Computed values

[r2SCAN+rVV10] TaSiSe (P4/nmm): CIELAB lightness L* = 67, a* value = 4, b* value = -4, CIELAB chroma C* = 6
[r2SCAN+rVV10] Th₂IrBr₂ (R3̄m): CIELAB lightness L* = 55, a* value = 1, b* value = -5, CIELAB chroma C* = 5
[DFT (r2SCAN)] CaMg₅Zn₂ (Immm): CIELAB lightness L* = 90, a* value = -1, b* value = 0.00, CIELAB chroma C* = 1
[DFT (r2SCAN)] Sr₂PtGa₃ (P6₃/mmc): CIELAB lightness L* = 75, a* value = 4, b* value = -1, CIELAB chroma C* = 5
[r2SCAN+rVV10] La₄PtTe₂S (P2/m): CIELAB lightness L* = 51, a* value = 9, b* value = -13, CIELAB chroma C* = 16
[DFT (r2SCAN)] SrSc₂Ga₄ (Immm): CIELAB lightness L* = 71, a* value = 4, b* value = 2, CIELAB chroma C* = 4
[DFT (r2SCAN)] SrCu₄Sn₁₂ (Im3̄): CIELAB lightness L* = 89, a* value = 0.00, b* value = 3, CIELAB chroma C* = 3
[DFT (r2SCAN)] Ca₆Au₅As (Immm): CIELAB lightness L* = 78, a* value = -3, b* value = 9, CIELAB chroma C* = 10
[DFT (r2SCAN)] SmOs₂ (P6₃/mmc): CIELAB lightness L* = 83, a* value = 3, b* value = 2, CIELAB chroma C* = 4
[DFT (r2SCAN)] Rh3Zn2 (P4/mmm): CIELAB lightness L* = 84, a* value = -2, b* value = 4, CIELAB chroma C* = 4
[DFT (r2SCAN)] V₅Ru₂Rh (I4/mmm): CIELAB lightness L* = 83, a* value = 1, b* value = 1, CIELAB chroma C* = 1
[DFT (r2SCAN)] Ca3Rh2In3 (P-62m): CIELAB lightness L* = 80, a* value = -2, b* value = -4, CIELAB chroma C* = 4
[DFT (r2SCAN)] Y4AgGa3 (P4/mmm): CIELAB lightness L* = 79, a* value = 3, b* value = 1, CIELAB chroma C* = 3
[DFT (r2SCAN)] half-Heusler MgAuSn (F-43m): CIELAB lightness L* = 59, a* value = 39, b* value = -15, CIELAB chroma C* = 42
[DFT (r2SCAN)] TiMo₅ (Cmmm): CIELAB lightness L* = 82, a* value = 0.00, b* value = 2, CIELAB chroma C* = 2
[DFT (r2SCAN)] NiAuSe₂ (R3̄m): CIELAB lightness L* = 69, a* value = -5, b* value = 8, CIELAB chroma C* = 9
[r2SCAN+rVV10] Y₈CAs₃Te₄ (R3̄m): CIELAB lightness L* = 63, a* value = -2, b* value = 0.00, CIELAB chroma C* = 2
[DFT (r2SCAN)] Ba₃Zn₂Ge₄ (C2/m): CIELAB lightness L* = 72, a* value = 0.00, b* value = 3, CIELAB chroma C* = 3
[DFT (r2SCAN)] Ca₂Y₂In₃ (R3̄m): CIELAB lightness L* = 77, a* value = 2, b* value = 4, CIELAB chroma C* = 4
[DFT (r2SCAN)] TaAlGe (F222): CIELAB lightness L* = 75, a* value = 1, b* value = 6, CIELAB chroma C* = 6
[DFT (r2SCAN)] BaAu₆Ge₃ (R3): CIELAB lightness L* = 81, a* value = 1, b* value = 2, CIELAB chroma C* = 3
[DFT (r2SCAN)] TiRuPtZn (F-43m): CIELAB lightness L* = 76, a* value = 4, b* value = -6, CIELAB chroma C* = 7
[DFT (r2SCAN)] LaRuSi3 (I4mm): CIELAB lightness L* = 79, a* value = 0.00, b* value = 5, CIELAB chroma C* = 5
[DFT (r2SCAN)] Y₆Ge₃AsS₂ (C2/m): CIELAB lightness L* = 64, a* value = 3, b* value = 1, CIELAB chroma C* = 3
[DFT (r2SCAN)] BaNi₂As₄ (Immm): CIELAB lightness L* = 74, a* value = 4, b* value = 4, CIELAB chroma C* = 6
[DFT (r2SCAN)] Sc₂Ni₃PtGa₂ (P3m1): CIELAB lightness L* = 76, a* value = 5, b* value = 5, CIELAB chroma C* = 7
[DFT (r2SCAN)] CaPt₅As (P4/mmm): CIELAB lightness L* = 82, a* value = -1, b* value = 0.00, CIELAB chroma C* = 1
[DFT (r2SCAN)] La₂AuGa₃ (Fmmm): CIELAB lightness L* = 73, a* value = -2, b* value = 1, CIELAB chroma C* = 2
[DFT (r2SCAN)] Sc₈RhPd₂ (C2/m): CIELAB lightness L* = 74, a* value = 2, b* value = 8, CIELAB chroma C* = 9
[DFT (r2SCAN)] Zr₄RhAg (Cmmm): CIELAB lightness L* = 82, a* value = 1, b* value = 3, CIELAB chroma C* = 3
[DFT (r2SCAN)] YAg₃Ga (Pmmn): CIELAB lightness L* = 76, a* value = 0.00, b* value = -4, CIELAB chroma C* = 4
[DFT (r2SCAN)] La₂TcPt₃Si₄ (P4̄m2): CIELAB lightness L* = 76, a* value = 4, b* value = 4, CIELAB chroma C* = 5